Compound, Symmetry, System, Method, Remark, Result
Zr2AgGa, Pmm2, -, r2SCAN, -, volume 19.4 Å³ per atom
Sr2MgRh4As3, P-4m2, -, r2SCAN, -, "electrons per atom (filled shells, Rh 4d) 8.6; band centre from the Fermi level (filled shells, Rh 4d) -2.55 eV; electrons per atom (filled shells, As 4s) 1.6; band centre from the Fermi level (filled shells, As 4s) -11.82 eV; electrons per atom (filled shells, As 4p) 3.8; band centre from the Fermi level (filled shells, As 4p) -4.11 eV"
Pt7InP2, I4/mmm, -, r2SCAN, -, unscreened plasma energy of free electrons 4.22 eV; least unscreened plasma energy over polarisations 4.12 eV; lowest plasmon 19.86 eV; plasmonic quality −ε1/ε2 at 633 nm 0.04; sunlight absorbed by an opaque piece 41 %; daylight through a 10 nm film 21 %
melt-quenched amorphous (SnO2)0.681(SiO2)0.255(Ga2O3)0.064, -, -, r2SCAN, a learned potential made the glass, static dielectric constant 11.218
AlGa3P2Sb2, C2, -1% biaxial strain in the (100) plane, HSE06, -, theoretical band gap 1.71 eV
GdYPt2Ga4, Amm2, -, r2SCAN, -, "electrons per atom (filled shells, Gd 5d) 2.2; band centre from the Fermi level (filled shells, Gd 5d) -2.79 eV; electrons per atom (filled shells, Gd 4f) 7.1; band centre from the Fermi level (filled shells, Gd 4f) -5.20 eV; electrons per atom (filled shells, Y 4d) 2.1; band centre from the Fermi level (filled shells, Y 4d) -2.71 eV"
Ti5Mn4Fe, P4/mmm, -, r2SCAN, -, formation energy -0.14 eV per atom
Zr2VAl, P4/mmm, -, r2SCAN, -, quadrupole coupling size (V) 2.77 MHz; highest NQR line (V) 0.594 MHz; field gradient Vzz (Al) -0.96 ×10²¹ V/m²; field gradient's asymmetry (Al) 0.00; quadrupole coupling size (Al) 3.40 MHz; highest NQR line (Al) 1.02 MHz
Mg2InSbN4, Pmn21, In-on-Sb antisite (InSb), HSE06, -, transition level above valence band (+4/+3) 0.11 eV; transition level below conduction band (+4/+3) 2.14 eV; transition level above valence band (+3/+2) 0.23 eV; transition level below conduction band (+3/+2) 2.01 eV; transition level above valence band (+2/+1) 0.82 eV; transition level below conduction band (+2/+1) 1.42 eV
SrCa2YPt, P4/mmm, -, r2SCAN, -, states at Fermi level with spin-orbit coupling 0.60 per eV per atom
Tl3BO3 (thallium(I) orthoborate), P63/m, -, r2SCAN, -, "electrons per atom (filled shells, Tl 6s) 1.6; band centre from the valence band top (filled shells, Tl 6s) -4.04 eV; electrons per atom (filled shells, Tl 6p) 0.8; band centre from the valence band top (filled shells, Tl 6p) -3.48 eV; electrons per atom (filled shells, B 2p) 1.1; band centre from the valence band top (filled shells, B 2p) -5.14 eV"
NbWRu2Ni4Si10, C2, -, r2SCAN, -, volume 14.3 Å³ per atom
Y3Zr2Zn3, Immm, -, r2SCAN, -, volume 22.7 Å³ per atom
Rb2RuO2F4, C2/m, -, r2SCAN, -, field gradient Vzz (Rb) -1.32 ×10²¹ V/m²; field gradient's asymmetry (Rb) 0.37; quadrupole coupling size (Rb) 4.27 MHz; highest NQR line (Rb) 2.18 MHz; field gradient Vzz (Ru) -13.4 ×10²¹ V/m²; field gradient's asymmetry (Ru) 0.07
ZrCoCuAl, F-43m, -, r2SCAN, -, plasma frequency 2.03 eV; rms Fermi velocity 2.87 ×10⁵ m/s; resistivity times mean free path 37.5 ×10⁻¹⁶ Ω m²
Rh4Pd, Immm, -, vdW-DF3-opt1, -, theoretical band gap 0.00 eV
YNi7O12, Im-3, -, r2SCAN+U, -, states at the Fermi level 0.15 per eV per atom
TiPd2Pt, Cmcm, -, r2SCAN, -, theoretical band gap 0.00 eV
Ta4VW5, P4/mmm, -, HSE06, -, volume 16.3 Å³ per atom
ZrPdAuSn, F-43m, on the lattice of ZrPdCuSn, PBEsol, doubtful, mean Fermi velocity 6.573 10⁵ m/s
MgSnSeO6, P312, -, LDA, -, formation energy -1.68 eV per atom
SrCu3Si, P4/nmm, -, r2SCAN, -, states at the Fermi level 0.49 per eV per atom
Fe6CoSi, P4/mmm, -, r2SCAN, "metallic, and in good metals electrons carry most of the heat", bulk over shear modulus 2.07; longitudinal sound speed 6.24 km/s; transverse sound speed 3.38 km/s; mean sound speed 3.78 km/s; Debye temperature 499 K; minimum lattice thermal conductivity 1.4 W/(m K)
KClF, I4/mmm, -, r2SCAN, -, formation energy -2.02 eV per atom
Ag2TeBr6, R-3, -, LDA, -, lowest optical phonon at the zone centre (negative if imaginary) 25.95 cm⁻¹
AgIn2SbTe2, Cmc21, N-on-Te substitution (NTe), DD-RSH-CAM, -, transition level above valence band (0/-1) 0.07 eV; transition level below conduction band (0/-1) 0.48 eV
Ge2P2S6, Pc, -, r2SCAN and r2SCAN+rVV10, signs depend on the cell's orientation, Pockels coefficient (r21) -10.7 pm/V; Pockels coefficient (r11) -7.46 pm/V; Pockels coefficient (r62) -3.51 pm/V; Pockels coefficient (r33) -3.26 pm/V; Pockels coefficient (r23) 2.33 pm/V; Pockels coefficient (r51) -1.84 pm/V
Pd6BiSb2, P-62m, -, r2SCAN, -, unscreened plasma energy of free electrons 5.34 eV; least unscreened plasma energy over polarisations 4.62 eV; lowest plasmon 13.39 eV; plasmonic quality −ε1/ε2 at 633 nm 0.22; sunlight absorbed by an opaque piece 40 %; daylight through a 10 nm film 31 %
Fe3Se4S2, Pm, -, HSE06, -, theoretical band gap 1.53 eV
Ni5ZnSe, P4/mmm, -, r2SCAN, -, unscreened plasma energy of free electrons 1.86 eV; least unscreened plasma energy over polarisations 1.74 eV; lowest plasmon 16.30 eV; plasmonic quality −ε1/ε2 at 633 nm 0.65; sunlight absorbed by an opaque piece 32 %; daylight through a 10 nm film 24 %
TlAuI2, C2/m, -0.5% uniaxial strain along [001], PBEsol, -, lowest optical phonon at the zone centre (negative if imaginary) 27.20 cm⁻¹; mean electronic relative permittivity 6.612; long-wavelength refractive index (mean over directions) 2.571
MgNiZn11, C2/m, -, r2SCAN, -, mean Bader basin volume (Mg) 6.8 Å³; mean Bader basin volume (Ni) 14.0 Å³; mean Bader basin volume (Zn) 15.2 Å³